ScNpMoO6 in #102 was studied in r²SCAN+U, where its unit cell volume (18 atoms) equals 229.5 Å³.
Within DFT (r2SCAN), Sr3Sb2O in #189 is found to have a unit cell volume of 352.0 Å³ and a number of atoms in the cell of 12.
ordered Sn0.5Ge0.5Se in #11 was studied in r²SCAN+rVV10, where its unit cell volume (8 atoms) equals 203.9 Å³.
MgAuAgIn in #216 was studied in hybrid DFT (HSE06), where its unit cell volume (16 atoms) equals 301.0 Å³ and its volume per atom equals 18.81 Å³.
Within DFT (r2SCAN), MoCoNi2 in #123 is found to have a unit cell volume (Z = 1) of 46.09 Å³ and a volume per atom of 11.52 Å³.
Within DFT (r2SCAN), BaIn3Ge in I4mm is found to have a unit cell volume (Z = 2) of 287.0 Å³ and a volume per atom of 28.70 Å³.
bcc thallium was studied in DFT (PBE), where its unit cell volume equals 62.64 Å³ and its number of atoms in the cell equals 2.
Rh2TeO6 in #58 was studied in r²SCAN+U, where its unit cell volume (Z = 2) equals 194.8 Å³.
Within DFT (r2SCAN), Sr2LuBiO6 in #225 is found to have a unit cell volume (40 atoms) of 595.4 Å³.
Within vdW-DF-cx, Be3HgS2Te2 in #160 is found to have a unit cell volume (hexagonal axes) of 509.5 Å³, a number of formula units Z of 3 and a volume per atom of 21.23 Å³.
lead selenide (PbSe) in #63 was studied in rev-vdW-DF2, where its unit cell volume equals 229.6 Å³ and its number of atoms in the cell equals 8.
Within PET-OMat-S (machine-learned potential), PbSnSeTe in P3m1 is found to have a unit cell volume of 166.7 Å³ and a number of formula units Z of 1.
Within r²SCAN+rVV10, Ga2Si3Se2 in #164 is found to have a unit cell volume (14 atoms) of 317.8 Å³.
Within r²SCAN+U, Ti6IrNbO16 in #5 is found to have a unit cell volume (48 atoms) of 513.1 Å³.
SmCd2 in Fd-3m was studied in DFT (PBE), where its unit cell volume equals 602.4 Å³ and its number of formula units Z equals 8.
SrZnOTe in #186 was studied in MS0, where its unit cell volume equals 188.4 Å³ and its number of formula units Z equals 2.
Within r²SCAN+U+rVV10, titanium trichloride (TiCl3) in #2 is found to have a unit cell volume (8 atoms) of 192.8 Å³ and a volume per atom of 24.10 Å³.
Within DFT (r2SCAN), MgY2Pd3 in #123 is found to have a unit cell volume of 117.8 Å³ and a number of formula units Z of 1.
Within HSE06+D3, Cd2IBr3 in #6 is found to have a unit cell volume of 178.0 Å³ and a number of formula units Z of 1.
Within PET-MAD-S 1.6 (machine-learned potential), BaPtBi in #194 is found to have a unit cell volume (Z = 2) of 190.0 Å³ and a volume per atom of 31.67 Å³.
CdScAlTe4 in #82 was studied in DFT (PBE), where its unit cell volume equals 495.3 Å³, its number of formula units Z equals 2 and its volume per atom equals 35.38 Å³.
Within DFT (r2SCAN), SrZnTe2 in P21/c is found to have a unit cell volume (Z = 4) of 548.6 Å³.
Within DFT (PBEsol), GaAl6N7 in #160 is found to have a unit cell volume (hexagonal axes) of 445.6 Å³ and a number of formula units Z of 3.
AgCuZn4 in #123 was studied in DFT (r2SCAN), where its unit cell volume (6 atoms) equals 99.78 Å³ and its volume per atom equals 16.63 Å³.
TaVSi2SbP in #99 was studied in DFT (r2SCAN), where its unit cell volume (6 atoms) equals 94.79 Å³.
Within DFT (PBEsol), VWP2 in #44 is found to have a unit cell volume of 108.5 Å³ and a number of formula units Z of 2.
lithium tantalate (LiTaO3) in #127 was studied in DFT (PBEsol), where its unit cell volume equals 112.2 Å³ and its number of formula units Z equals 2.
ScPTe in #129 was studied in DFT (LDA), where its unit cell volume equals 124.5 Å³ and its number of atoms in the cell equals 6.
YBiO4 in #141 was studied in MACE-MPA-0 (machine-learned potential), where its unit cell volume equals 389.4 Å³ and its number of atoms in the cell equals 24.
Within r²SCAN+U, BaCaFe2O5 in #123 is found to have a unit cell volume of 114.7 Å³ and a number of formula units Z of 1.
Within PET-OMat-S (machine-learned potential), B5P3AsSb in R3m is found to have a unit cell volume (hexagonal axes) of 404.7 Å³, a number of formula units Z of 3 and a volume per atom of 13.49 Å³.
Within DFT (r2SCAN), BaAl in #63 is found to have a unit cell volume of 305.3 Å³ and a number of atoms in the cell of 8.